Calculated properties

## YB2C4 [Ibam]
GGA-PBEsol results
volume of the unit cell (28 atoms): 304.1 Å³

## Ba3Bi2TeO9 [P-3c1]
optB88-vdW results
conventional cell volume: 501.6 Å³
number of atoms in the cell: 30